Computed values

Q: What does r2SCAN give for lithium ditungstate (space group P$\bar{1}$)?
A: The shear modulus G is 29.8 GPa, the Young's modulus is 77.3 GPa, the Poisson coefficient is 0.30, the D$_{calc}$ is 6.03 g/cc, the K is 61.8 GPa and the A$_{U}$ is 1.5.

Task: estimate the r2SCAN result for a neutral Sb vacancy in Al5PSb4 (space group I-4) (40-atom cell).
Answer: average nearest-neighbor outward relaxation at the defect site -0.270 angstrom and maximum atomic displacement in the host lattice 0.980 angstrom

Q: What does BEEF-vdW give for CaSb$_{2}$S$_{4}$ (space group R$\bar{3}$m)?
A: The calculated band gap E$_{g}$ is 1.23 eV.

Task: estimate the r2SCAN+D3(BJ) result for C7H10N2O2 (space group P-1) (at 6 GPa) (remark: without LO-TO splitting).
Answer: maximum zone-center phonon frequency (no LO-TO splitting) 3285 cm^-1

Q: What does r2SCAN give for CaHoNi2As2 (space group P63/mmc) (remark: 4f moments left out)?
A: The net spin moment is 0.00 Bohr magnetons per atom.

Task: estimate the PBEsol+D3 result for AuPS2 (space group Pm).
Answer: calculated band gap E$_{g}$ 0.53 eV

Q: What does r2SCAN+U give for cobalt hydroxybromide (space group C2/m)?
A: The average frequency weighted by the Co partial VDOS is 187 cm^-1, the average frequency weighted by the O partial VDOS is 428 cm^-1, the average frequency weighted by the H partial VDOS is 1664 cm^-1 and the average frequency weighted by the Br partial VDOS is 110 cm^-1.

Task: estimate the r2SCAN+rVV10 result for Fd-3m YRh2(111) on Pnma TcP3(100).
Answer: minimum distance across the interface d$_{min}$ 2.39 angstrom and interface dipole -1.28 eV

Task: estimate the r2SCAN+rVV10 result for MnAsS$_{4}$ (space group C2/m).
Answer: net spin moment 0.38 Bohr magnetons per atom

Task: estimate the r2SCAN result for Mg$_{2}$Rh$_{2}$B (space group Cmmm).
Answer: R at λ = 450 nm 42 %, R at λ = 550 nm 46 %, R at λ = 633 nm 48 % and R at λ = 650 nm 49 %

Q: What does HSE06 give for MgTeO$_{4}$ (space group Pnc2)?
A: The calculated band gap E$_{g}$ is 3.33 eV.

Task: estimate the r2SCAN+U result for Ca$_{2}$CdNpO$_{6}$ (space group R3).
Answer: net spin moment 0.00 Bohr magnetons per atom